DFT results

a-InGaZnO4, Zn vacancy defect, site-averaged by DFT-HSE06 (remark: this method missed its lab check; a learned potential made the glass; often inside a band) => vertical level above valence band (charge -1 to -2) 2.78 eV, vertical level below conduction band (charge -1 to -2) -0.05 eV
orthorhombic CsK4GaO4 in Pbca by DFT-r2SCAN => field gradient Vzz (Cs) -16.9 ×10²¹ V/m², field gradient's asymmetry (Cs) 0.84, quadrupole coupling size (Cs) 1.40 MHz, highest NQR line (Cs) 0.278 MHz, field gradient Vzz (Ga) 0.56 ×10²¹ V/m², field gradient's asymmetry (Ga) 0.82
tetragonal La3InO in P4/mmm by MACE-MPA-0 (machine-learned potential) => shear modulus (Hill average) 27.23 GPa, Young's modulus (Hill average) 70.39 GPa, elastic constant C11 88.42 GPa, elastic constant C12 30.99 GPa, elastic constant C13 48.36 GPa, elastic constant C33 77.11 GPa
hexagonal La5Sn3P in P63/mcm, Sn-119 Moessbauer spectrometry by DFT-r2SCAN => isomer shift against CaSnO3 or SnO2 (Sn) 1.92 mm/s, quadrupole splitting (Sn) -0.91 mm/s, field gradient Vzz (Sn) 10.9 ×10²¹ V/m², field gradient's asymmetry (Sn) 0.07
tetragonal La4Cu3Bi8 in P-4m2 by DFT-r2SCAN => volume 28.4 Å³ per atom
tetragonal Sr6Bi3O2 in I4/mmm by r²SCAN+rVV10 => absorption of a small sphere in water (400 to 700 nm) 4.0 μm²/μm³, absorption of a small sphere in water (700 to 1350 nm) 10 μm²/μm³
monoclinic Sr3La(CN2)2F5 in Cm by DFT-r2SCAN => shear modulus 31.3 GPa, Young's modulus 83.4 GPa, Poisson ratio 0.33, density 4.44 g/cm³, hydrostatic bulk modulus 82.3 GPa, universal anisotropy index 0.45
Mg6Pd5Zn in Immm by DFT-r2SCAN => nearest neighbours (Mg–Pd) 2.71 Å, nearest neighbours (Mg–Zn) 2.77 Å
Ca2In5Bi in Pbam by DFT-r2SCAN => volume 26.8 Å³ per atom
orthorhombic Zn2SiO5 in Imm2 by DFT-r2SCAN (remark: signs depend on the cell's orientation) => second-harmonic coefficient (d31) -0.51 pm/V, second-harmonic coefficient (d32) 0.36 pm/V, second-harmonic coefficient (d33) -0.20 pm/V
fluorite-type CoSi2, Ge in an interstitial position by DFT-r2SCAN => change of the cell's net moment with one Ge atom added 0.00 μB
triclinic NbI5 in P-1, pressurized to 6 GPa by HSE06+D3(BJ) => calculated band gap 0.66 eV [experiment: NbI5 (phase not stated) at ambient pressure: band gap = 1.0 eV]
ZrNbCo in Fmmm by DFT-r2SCAN => bulk modulus 164 GPa
orthorhombic SrMg14CoO16 in Pmmm by r²SCAN+U => field gradient Vzz (Sr) -14.2 ×10²¹ V/m², field gradient's asymmetry (Sr) 0.06, quadrupole coupling size (Sr) 104 MHz, highest NQR line (Sr) 17.4 MHz, field gradient Vzz (Co) 10.0 ×10²¹ V/m², field gradient's asymmetry (Co) 0.88
RbKNa2SeS in Imm2 by DFT-PBEsol => mean electron mass 0.26 electron masses
Cu2ZrTe2Se in C2/m by HSE06 + SOC => undoped conductivity over relaxation time (300 K) 1.7e-05 ×10¹⁸ per Ω m s, undoped conductivity over relaxation time (600 K) 0.015 ×10¹⁸ per Ω m s, undoped conductivity over relaxation time (900 K) 0.18 ×10¹⁸ per Ω m s
hexagonal WMo3Se2S6 in P-6m2, for T = 300 K by r²SCAN+rVV10 => frequency below which heat is carried (50%) 99 cm-1, frequency below which heat is carried (90%) 149 cm-1
tetragonal Pd4Au3In in I4/mmm by DFT-r2SCAN => plasma frequency 4.44 eV, rms Fermi velocity 8.36 ×10⁵ m/s, resistivity times mean free path 22.4 ×10⁻¹⁶ Ω m², lowest plasma frequency 4.35 eV, highest plasma frequency 4.62 eV, resistivity times mean free path along best axis 21.4 ×10⁻¹⁶ Ω m²
monoclinic Eu2Co(BO3)2 in C2/m by r²SCAN+U => Curie temperature 29 K, mean field temperature 60 K, Curie Weiss temperature -11 K
triclinic Na2Co(SeO4)2·2H2O in P-1 by r²SCAN+U => bulk over shear modulus 1.96, longitudinal sound speed 4.83 km/s, transverse sound speed 2.67 km/s, mean sound speed 2.97 km/s, Debye temperature 400 K, minimum lattice thermal conductivity 1.2 W/(m K)
monoclinic La2Pd6AuB in C2/m by DFT-r2SCAN => field gradient Vzz (B) -0.26 ×10²¹ V/m², field gradient's asymmetry (B) 0.28
tetragonal MgY2AlN in P4/mmm, O replacing N, sublattice concentration 1/8 by DFT-r2SCAN => density of states within about 0.4 eV of the Fermi level 0.247 states/eV per atom
HfZrMnRh in P4mm by DFT-r2SCAN => absorption of a small sphere in water (400 to 700 nm) 10 μm²/μm³, absorption of a small sphere in water (700 to 1350 nm) 4.8 μm²/μm³
tetragonal CaLa2Cu3 in P4/mmm by DFT-r2SCAN => calculated band gap 0.00 eV
junction between CdS0.125Se0.5625Te0.3125 and MgS1−xTex (x = 0.5), (001) orientation, at the in-plane lattice constant of ZnTe by HSE06 + SOC => electron barrier from the first layer into the second 1.409 eV, hole barrier from the first layer into the second 0.458 eV, calculated first layer's gap 1.084 eV, calculated second layer's gap 2.951 eV
orthorhombic SrIrSi2 in Cmcm by DFT-r2SCAN => absorption of a small sphere in water (400 to 700 nm) 23 μm²/μm³, absorption of a small sphere in water (700 to 1350 nm) 8.1 μm²/μm³
cubic SrLa3Mn4O12 in Im-3m by r²SCAN+U => plasma frequency 3.37 eV, rms Fermi velocity 8.24 ×10⁵ m/s, resistivity times mean free path 36.0 ×10⁻¹⁶ Ω m², spin polarisation of current 100 %
tetragonal Sc4FeIr3 in I4/mmm by DFT-r2SCAN => mean Bader charge (Sc) 1.58 e, mean Bader charge (Fe) -0.62 e, mean Bader charge (Ir) -1.90 e
rhombohedral Sr4Te3 in R-3m by r²SCAN+rVV10 (remark: metallic, and in good metals electrons carry most of the heat) => bulk over shear modulus 1.83, longitudinal sound speed 3.37 km/s, transverse sound speed 1.90 km/s, mean sound speed 2.11 km/s, Debye temperature 183 K, minimum lattice thermal conductivity 0.34 W/(m K)
Zr4Ta2Al3C3 in C2/c by DFT-r2SCAN => energy of formation -0.73 eV per atom
monoclinic CsFePuCl6 in C2 by DFT-HSE06 => calculated least direct gap 3.45 eV
tetragonal W3Mo in P4/mmm by DFT-r2SCAN => mean Bader charge (W) -0.04 e, mean Bader charge (Mo) 0.13 e